Computed values

Task: estimate the MACE-MPA-0 (machine-learned potential) result for LuNbO4 (Cmmm).
Answer: unit cell volume 157.2 Å³ and number of atoms in the cell 12